We ran HSE on Cd1 Se3 Te1 Zn3 in #25 (+2.4% uniaxial strain along [010]) and found that its frequency of the lowest Γ-point optical mode (negative values denote imaginary frequencies) is 48.15 cm^-1.
We ran TM on As1 Au2 Cs4 P1 in #38 and found that its V/N is 34.0 Å³ per atom.
When Cu3Se2 in Imma is calculated with r²SCAN (remark: the magnetic order is undecided), the magnetic moment is 0.04 μB/atom.
When Os1 Pr1 Te4 Tm4 in #8 is calculated with r2SCAN+rVV10 (remark: 4f moments left out; the magnetic order is undecided), the maximum local magnetic moment is 0.05 Bohr magnetons, the net magnetization is 0.04 T and the absolute spin polarisation at the Fermi level is 9 %.
We ran an index that was given by hand on O13 Sc2 Ti5 in #15 (gap: HSE06, wavelength: 365, pitch: 164, height: 292) (remark: with an index that was given by hand) and found that its flat-lens zone efficiency η under 365 nm illumination is 87 %, its film refractive index at 365 nm is 2.58 and its imaginary part of the film's refractive index at 365 nm is 0.00.
When Cu1 Mo2 O8 Sb1 in #15 is calculated with HSE06 with spin–orbit coupling, the intrinsic thermopower along the most conductive direction at 900 K is -831 uV/K, the thermoelectric power of the undoped crystal along its second-best conducting axis at 900 K is -760 uV/K and the thermoelectric power of the undoped crystal along its least conducting principal axis at 900 K is -256 uV/K.
We ran r²SCAN on Cu1 Pd1 Pt1 S4 in #74 and found that its Fermi-level DOS projected onto Cu 3d orbitals (per eV per Cu atom) is 0.11, its Fermi-level DOS projected onto Pd 4d orbitals (per eV per Pd atom) is 0.47, its Fermi-level DOS projected onto Pt 5d orbitals (per eV per Pt atom) is 0.080 and its Fermi-level DOS projected onto S 3p orbitals (per eV per S atom) is 0.22.
When a V<sub>Si</sub>[0] center in B2 Fe5 Si1 in #140 (Si-rich) is calculated with r²SCAN, the formation energy before geometry optimization is 2.44 eV.
We ran r²SCAN on Nb5Mo in P4/mmm and found that its ΔE<sub>f</sub> is -0.04 eV/atom.
When merenskyite (PdTe<sub>2</sub>) (-2.25% uniaxial strain along [0001], other dimensions held) is calculated with TM, the near-Fermi-level density of states (DOS, window half-width ≈ 0.2 eV) is 0.485 states/eV per atom, the average v<sub>F</sub> is 6.669 10⁵ m/s, the strain energy per atom is 2.870 meV/atom and the uniaxial stress σ (positive in tension) is -1.616 GPa.
We ran r²SCAN on Nb1 V1 W14 in #65 and found that its reflectivity for light of wavelength 450 nm is 52 %, its reflectivity for light of wavelength 550 nm is 55 %, its reflectivity for light of wavelength 633 nm is 58 % and its reflectivity for light of wavelength 650 nm is 58 %.
We ran PET-OMat-S (machine-learned potential) on Pb7Ge4Si in P3m1 and found that its Voigt–Reuss–Hill shear modulus is 7.55 GPa, its isotropic Young's modulus in the Voigt–Reuss–Hill (VRH) scheme is 21.09 GPa, its c<sub>11</sub> is 40.73 GPa, its c<sub>12</sub> is 25.41 GPa, its c<sub>13</sub> is 29.71 GPa and its c<sub>33</sub> is 64.83 GPa.
We ran r²SCAN on Ba1 Pd2 Zn2 in #70 and found that its magnitude of C<sub>Q</sub>(Pd) is 146 MHz, its position of the highest-frequency peak in the palladium NQR spectrum is 38.7 MHz, its V<sub>zz</sub>(Zn) is -8.68 ×10²¹ V/m², its asymmetry parameter of the electric field gradient at Zn is 0.60, its magnitude of C<sub>Q</sub>(Zn) is 25.6 MHz and its position of the highest-frequency peak in the zinc NQR spectrum is 7.23 MHz.
When AgZn2GaSe4 in I-42m is calculated with r2SCAN+rVV10, the ΔE<sub>f</sub> is -0.66 eV/atom.
We ran HSE06+BSE on C5 N4 in #161 (+1% biaxial strain in the (11-20) plane) and found that its median ħω of optical transitions is 10.52 eV.
We ran r²SCAN on SrCu4Al4 in I4/m and found that its interband imaginary permittivity ε″ at 3 eV is 14 and its interband imaginary permittivity ε″ at 5 eV is 5.3.